Calculated properties

Task: estimate the DFT (PBEsol) result for MgPd2Zn3 (P6/mmm).
Answer: volume of the conventional unit cell 94.56 Å³, number of formula units Z 1 and volume per atom 15.76 Å³

Q: What does DFT (PBEsol) give for Y2S2Se (Immm)?
A: The unit cell volume is 266.9 Å³ and the number of atoms in the cell is 10.

Task: estimate the r2SCAN meta-GGA result for Lu₄Ti₃O₁₂ (R3̄, #148).
Answer: cell volume (hexagonal axes, Z = 3) 634.7 Å³

Task: estimate the MACE-MPA-0 (machine-learned potential) result for spinel FeRh₂S₄.
Answer: conventional cell volume 903.9 Å³ and number of formula units Z 8

Task: estimate the r²SCAN+rVV10 result for Rb₆Ba₃P₄S₁₆ (P4̄, #81).
Answer: volume of the unit cell 824.5 Å³ and number of atoms in the cell 29

Task: estimate the r2SCAN meta-GGA result for CsNbSe₂ (P6₃/mmc, #194).
Answer: unit cell volume (8 atoms) 204.1 Å³ and volume per atom 25.51 Å³

Q: What does MS2 give for IrAl2 (P4/mmm)?
A: The volume of the conventional unit cell (3 atoms) is 50.71 Å³.

Q: What does SevenNet-0 (machine-learned potential) give for La₅YAs₆ (C2/m, #12)?
A: The unit cell volume (Z = 2) is 687.9 Å³ and the volume per atom is 28.66 Å³.

Q: What does r2SCAN meta-GGA give for Mn₃CSb (R3̄m, #166)?
A: The unit cell volume (hexagonal axes) is 208.0 Å³ and the number of formula units Z is 3.

Q: What does DFT (PBEsol) give for WAl2 (I4/mmm)?
A: The cell volume is 90.66 Å³ and the number of atoms in the cell is 6.

Q: What does r2SCAN meta-GGA give for TiTaC (C2/m, #12)?
A: The unit cell volume is 160.7 Å³, the number of atoms in the cell is 12 and the volume per atom is 13.39 Å³.

Q: What does r2SCAN meta-GGA give for Co₂NiPdAl₄ (R3̄m, #166)?
A: The cell volume (hexagonal axes, Z = 3) is 297.1 Å³ and the volume per atom is 12.38 Å³.

Q: What does rev-vdW-DF2 give for ordered PbS₀.₁₂₅Se₀.₈₇₅ (Amm2, #38)?
A: The volume of the unit cell (32 atoms) is 930.3 Å³.

Q: What does r2SCAN meta-GGA give for VCu₃Au₄ (Pmma, #51)?
A: The volume of the conventional unit cell is 240.2 Å³, the number of atoms in the cell is 16 and the volume per atom is 15.01 Å³.

Task: estimate the r2SCAN meta-GGA result for TaPtGe (Pnma, #62).
Answer: cell volume V (12 atoms) 191.9 Å³

Q: What does SOGGA give for In₂SnPb (I4̄m2, #119)?
A: The cell volume V (8 atoms) is 212.8 Å³.

Task: estimate the r²SCAN+rVV10 result for rubidium beryllium fluoroborate (R32, #155).
Answer: conventional cell volume (hexagonal axes, 27 atoms) 327.8 Å³

Q: What does PET-OMAD-S (machine-learned potential) give for Cd₃Pb₅Sn₂Se₄Te₆ (C2, #5)?
A: The cell volume V is 1163 Å³ and the number of formula units Z is 2.

Task: estimate the DFT (PBE) result for ScInO₃ (R3c, #161).
Answer: conventional cell volume (hexagonal axes) 378.9 Å³ and number of formula units Z 6

Task: estimate the GFN1-xTB (tight binding) result for HfGeSi₄N₈ (R3m, #160).
Answer: unit cell volume (hexagonal axes) 405.7 Å³, number of atoms in the cell 42 and volume per atom 9.659 Å³

Task: estimate the DFT-LDA result for LaScAl₂O₆ (P4/mmm, #123).
Answer: cell volume 97.84 Å³ and number of atoms in the cell 10

Q: What does r²SCAN+U+rVV10 give for TiBrCl (Pmn2₁, #31)?
A: The volume of the conventional unit cell is 303.6 Å³ and the number of atoms in the cell is 12.

Q: What does DFT (PBEsol) give for Ba₂SnGeO₆ (P4/mmm, #123)?
A: The unit-cell volume is 130.6 Å³, the number of formula units Z is 1 and the volume per atom is 13.06 Å³.

Q: What does DFT (PBEsol) give for AgSbTeSe (I-4m2)?
A: The cell volume V is 398.9 Å³, the number of formula units Z is 4 and the volume per atom is 24.93 Å³.